[r2SCAN + SOC] FeNi₃ intermetallic (space group Imm2): MCA constant = 0.73 MJ/m³, magnetocrystalline anisotropy energy = 0.049 meV per magnetic atom, magnetocrystalline anisotropy field μ₀H_A = 1.3 T, magnetic hardness parameter √(K/(μ₀M_s²)) = 0.70, BH_max limit = 376 kJ/m³, spin magnetization = 1.37 T; vs measured: FeNi3 (phase not stated): saturation magnetisation 1.22 T; FeNi3 (Pm-3m): magnetic anisotropy constant -0.0025 MJ/m³ (K1, atomically ordered)
[r2SCAN + SOC] MgV₂Pd₉ intermetallic (space group P4/mmm): MCA constant = -0.098 MJ/m³, magnetocrystalline anisotropy energy = -0.054 meV per magnetic atom
[r2SCAN + SOC] Fe₂Ni₅Pt₄ intermetallic (space group C2/m): MCA constant = 2.15 MJ/m³, magnetocrystalline anisotropy energy = 0.27 meV per magnetic atom, magnetocrystalline anisotropy field μ₀H_A = 5.6 T, magnetic hardness parameter √(K/(μ₀M_s²)) = 1.70, BH_max limit = 186 kJ/m³, spin magnetization = 0.97 T
[r2SCAN + SOC] Rh₃Pd₂Pt₃ intermetallic (space group C2/m): MCA constant = 5.80 MJ/m³, magnetocrystalline anisotropy energy = 1.4 meV per magnetic atom, magnetocrystalline anisotropy field μ₀H_A = 37 T, magnetic hardness parameter √(K/(μ₀M_s²)) = 6.89, spin magnetization = 0.39 T
[r2SCAN + SOC] iron orthotantalate (space group Cmmm): MCA constant = 0.31 MJ/m³, magnetocrystalline anisotropy energy = 0.13 meV per magnetic atom
[r2SCAN + SOC] TiFeSn intermetallic (space group Pnma): MCA constant = 0.81 MJ/m³, magnetocrystalline anisotropy energy = 0.25 meV per magnetic atom
[r2SCAN + SOC] NiPt₂ intermetallic (space group I4/mmm): MCA constant = -7.13 MJ/m³, magnetocrystalline anisotropy energy = -1.9 meV per magnetic atom, spin magnetization = 0.49 T
[r2SCAN + SOC] CrKO₈Se₂ (space group C2/m): MCA constant = 0.027 MJ/m³, magnetocrystalline anisotropy energy = 0.029 meV per magnetic atom
[r2SCAN + SOC] SrCo₃O₆ (strontium cobalt oxide) (space group C2/m): MCA constant = 0.34 MJ/m³, magnetocrystalline anisotropy energy = 0.26 meV per magnetic atom
[r2SCAN + SOC] CoNi2 (space group C2/m): MCA constant = 0.45 MJ/m³, magnetocrystalline anisotropy energy = 0.030 meV per magnetic atom, magnetocrystalline anisotropy field μ₀H_A = 0.95 T, magnetic hardness parameter √(K/(μ₀M_s²)) = 0.63, BH_max limit = 280 kJ/m³, spin magnetization = 1.19 T
[r2SCAN + SOC] MgFeScO₄ (magnesium iron scandium oxide) (space group Imma): MCA constant = 0.16 MJ/m³, magnetocrystalline anisotropy energy = 0.080 meV per magnetic atom
[r2SCAN + SOC] C5H9Br4FeN2 (space group P21): MCA constant = 0.056 MJ/m³, magnetocrystalline anisotropy energy = 0.11 meV per magnetic atom
[r2SCAN + SOC] K₂MnCl₅ (potassium manganese chloride) (space group I4mm): MCA constant = 0.18 MJ/m³, magnetocrystalline anisotropy energy = 0.25 meV per magnetic atom, magnetocrystalline anisotropy field μ₀H_A = 2.2 T, magnetic hardness parameter √(K/(μ₀M_s²)) = 2.29, BH_max limit = 9 kJ/m³, spin magnetization = 0.21 T
[r2SCAN + SOC] MgGaCrS₄ (magnesium gallium chromium sulfide) (space group Imma): MCA constant = 0.016 MJ/m³, magnetocrystalline anisotropy energy = 0.013 meV per magnetic atom
[r2SCAN + SOC] CoIr₂MnTa₂Zn₂ (space group P-4m2): MCA constant = -3.64 MJ/m³, magnetocrystalline anisotropy energy = -1.3 meV per magnetic atom, spin magnetization = 0.18 T
[r2SCAN + SOC] ZrMnGa₅ intermetallic (space group P4/mmm): MCA constant = -0.34 MJ/m³, magnetocrystalline anisotropy energy = -0.25 meV per magnetic atom
[r2SCAN + SOC] RbSn2VBr8 (space group P-1): MCA constant = 0.063 MJ/m³, spin magnetization = 0.06 T
[r2SCAN + SOC] TiCo₂Sn₂ intermetallic (space group Pmmn): MCA constant = 0.010 MJ/m³, magnetocrystalline anisotropy energy = 0.0051 meV per magnetic atom, spin magnetization = 0.10 T
[r2SCAN + SOC] NiPt₆Al₂ intermetallic (space group Fmmm): MCA constant = 0.44 MJ/m³, magnetocrystalline anisotropy energy = 0.35 meV per magnetic atom
[r2SCAN + SOC] BaSrMnTe₃ (barium strontium manganese telluride) (space group Cmcm): MCA constant = 0.10 MJ/m³, magnetocrystalline anisotropy energy = 0.14 meV per magnetic atom
[r2SCAN + SOC] MnTi₂NbO₈ (manganese titanium niobium oxide) (space group Cmmm): MCA constant = 0.80 MJ/m³, magnetocrystalline anisotropy energy = 0.65 meV per magnetic atom
[r2SCAN + SOC] ordered V₃In₀.₅Ga₀.₅ (space group Pm-3): MCA constant = -0.25 MJ/m³, magnetocrystalline anisotropy energy = -0.031 meV per magnetic atom
[r2SCAN + SOC] FeRu₃Ga₂ intermetallic (space group P4/mmm): MCA constant = 0.39 MJ/m³, magnetocrystalline anisotropy energy = 0.19 meV per magnetic atom
[r2SCAN + SOC] Cl₉GeK₃Mn₂ (space group P-3m1): MCA constant = -0.0078 MJ/m³, magnetocrystalline anisotropy energy = -0.0094 meV per magnetic atom
[r2SCAN + SOC] Fe₆IrPt₅ intermetallic (space group Immm): MCA constant = 0.28 MJ/m³, magnetocrystalline anisotropy energy = 0.049 meV per magnetic atom
[r2SCAN + SOC] Ca₂AgCoN₂ (calcium silver cobalt nitride) (space group Pmmm): MCA constant = 0.11 MJ/m³, magnetocrystalline anisotropy energy = 0.068 meV per magnetic atom
[r2SCAN + SOC] MnRuIrSi (manganese ruthenium iridium silicide) (space group F-43m): MCA constant = -1.05 MJ/m³, magnetocrystalline anisotropy energy = -0.34 meV per magnetic atom
[r2SCAN + SOC] YTa2Fe9 (space group R-3m): MCA constant = 4.19 MJ/m³, magnetocrystalline anisotropy energy = 0.48 meV per magnetic atom, magnetocrystalline anisotropy field μ₀H_A = 8.2 T, magnetic hardness parameter √(K/(μ₀M_s²)) = 1.78, BH_max limit = 331 kJ/m³, spin magnetization = 1.29 T
[r2SCAN + SOC] Sc2CoAl3 (space group P63/mmc): MCA constant = 0.11 MJ/m³, magnetocrystalline anisotropy energy = 0.068 meV per magnetic atom
[r2SCAN + SOC] CaFeCoAs2 (space group I-4m2): MCA constant = 0.96 MJ/m³, magnetocrystalline anisotropy energy = 0.26 meV per magnetic atom
[r2SCAN + SOC] MnAl₂TiO₆ (manganese aluminum titanium oxide) (space group R3): MCA constant = -0.11 MJ/m³, magnetocrystalline anisotropy energy = -0.065 meV per magnetic atom
[r2SCAN + SOC] Zr3Fe5Co3Al (space group R3m): MCA constant = -0.40 MJ/m³, spin magnetization = 0.90 T